DFT results

Calculations on K3Y3US8 in R-3m with r2SCAN+rVV10 yield a cell volume V (hexagonal axes, 45 atoms) of 1229 Å³ and a volume per atom of 27.31 Å³.
With DFT (r2SCAN), we obtain for NiBC3N3 in Imma a unit-cell volume (32 atoms) of 345.0 Å³.
Calculations on V5MoMn4 in P4/mmm with DFT (PBEsol) yield a cell volume (Z = 1) of 119.7 Å³.
Calculations on CaCu₄As₂ in R3̄m, #166 with DFT (LDA) yield a volume of the unit cell (hexagonal axes) of 317.2 Å³ and a number of formula units Z of 3.
With DFT (PBEsol), we obtain for TiTaSi₂ in Pmm2, #25 a cell volume (Z = 1) of 59.47 Å³.
Calculations on TiNbMo₄ in F4̄3m, #216 with DFT (LDA) yield a conventional cell volume of 388.7 Å³ and a number of formula units Z of 4.
With DFT (r2SCAN), we obtain for TaV₂Rh in Ama2, #40 a cell volume (16 atoms) of 234.2 Å³.
With DFT (PBEsol), we obtain for SnGeSi₄ in Imm2, #44 a cell volume V (12 atoms) of 271.0 Å³ and a volume per atom of 22.58 Å³.